Calculations on As1 Ba1 Ge1 Rh2 in I4mm with HISS+SOC yield a conventional cell volume of 212.1 Å³ and a number of atoms in the cell of 10.

With MACE-MPA-0 (machine-learned potential), we obtain for Ir2 Pd1 Ta3 in P4/mmm a conventional cell volume of 97.75 Å³ and a number of formula units Z of 1.

Calculations on Cs1 Rb4 in C2/m with LDA yield a conventional cell volume of 809.0 Å³ and a number of atoms in the cell of 10.

Calculations on Sr4AlGa3Ge4 in P-6m2 with SevenNet-l3i5 (machine-learned potential) yield a conventional cell volume of 307.8 Å³ and a number of atoms in the cell of 12.

With PBE, we obtain for Ni3SnBi in P-6m2 a conventional cell volume (5 atoms) of 83.57 Å³.

With r2SCAN, we obtain for C4 W1 Zr3 in R-3m a conventional cell volume (hexagonal axes) of 294.2 Å³ and a number of atoms in the cell of 24.

Calculations on Fe6 Ge1 K1 Se6 Te2 in Imm2 with r2SCAN yield a conventional cell volume (32 atoms) of 787.5 Å³.

Calculations on Zr2CuBi3 in P-4m2 with r2SCAN yield a conventional cell volume (Z = 1) of 143.7 Å³.

Calculations on Ag1 Mn1 Pb1 Pt1 in P-42m with SevenNet-0 (machine-learned potential) yield a conventional cell volume of 301.8 Å³, a number of atoms in the cell of 16 and a volume per atom of 18.87 Å³.

With r2SCAN+rVV10, we obtain for I3 Rb1 Zn1 in Cmc2_1 a conventional cell volume of 815.0 Å³ and a number of atoms in the cell of 20.

With r2SCAN, we obtain for Ca2 Co3 Cu3 La3 Li1 in C2 a conventional cell volume (Z = 2) of 519.4 Å³.

With PBEsol, we obtain for hP12-WB2 in P63/mmc a conventional cell volume (Z = 4) of 109.0 Å³.